Task: estimate the r2SCAN+rVV10 with HSE06 band edges result for Pm-3m ScF3(100) on Pm-3m BaZrO3(100).
Answer: band offset VBM(film) − VBM(substrate) -2.21 eV and band offset CBM(film) − CBM(substrate) 1.90 eV

Q: What does r2SCAN+rVV10 with HSE06 band edges give for Pb$_2$OClF (001) deposited on BaMg$_2$P$_2$ (10$\bar{1}$1)?
A: The band offset VBM(film) − VBM(substrate) is -2.54 eV and the band offset CBM(film) − CBM(substrate) is -0.956 eV.